r2SCAN meta-GGA gives La3Zn2Al [P-3m1] an interband ε2 at 0.5 eV of 43, an interband ε2 at 0.75 eV of 26, an interband ε2 at 1 eV of 34, an interband ε2 at 1.25 eV of 38, an interband ε2 at 1.5 eV of 32 and an interband ε2 at 2 eV of 22.
r2SCAN meta-GGA gives BaNiGe₃ [I4mm, No. 107] an interband ε2 at 0.5 eV of 43, an interband ε2 at 0.75 eV of 38, an interband ε2 at 1 eV of 28, an interband ε2 at 1.25 eV of 17, an interband ε2 at 1.5 eV of 17 and an interband ε2 at 2 eV of 21.